{"compound": "MoKrI3", "space_group": "P-31m, #162", "method": "r²SCAN+rVV10", "conventional cell volume [Å³]": 424.6, "number of formula units Z": 2}
{"compound": "InSnI3", "space_group": "Pnma, #62", "method": "r²SCAN", "cell volume (20 atoms) [Å³]": 818.6, "volume per atom [Å³]": 40.93}
{"compound": "InAl3SbAs3", "space_group": "Pm, #6", "method": "GGA-PBEsol", "volume of the unit cell (8 atoms) [Å³]": 204.6}
{"compound": "V3N5", "space_group": "Cmcm, #63", "method": "MACE-MPA-0 (machine-learned potential)", "unit cell volume [Å³]": 333.9, "number of formula units Z": 4, "volume per atom [Å³]": 10.43}
{"compound": "FeAlGe", "space_group": "P4/nmm, #129", "method": "SevenNet-l3i5 (machine-learned potential)", "unit-cell volume [Å³]": 86.92, "number of atoms in the cell": 6}
{"compound": "Cs2LiAlAs2", "space_group": "Cmce, #64", "method": "optB86b-vdW", "volume of the conventional unit cell [Å³]": 1355, "number of atoms in the cell": 48, "volume per atom [Å³]": 28.23}
{"compound": "CoCu7", "space_group": "Fm-3m, #225", "method": "HSE12", "remark": "not the ground state; doubtful", "cell volume V [Å³]": 388.7, "number of formula units Z": 4}
{"compound": "Sr3Ti2ZrO9", "space_group": "P4/mmm, #123", "method": "DFT-LDA", "unit cell volume [Å³]": 184.1, "number of formula units Z": 1}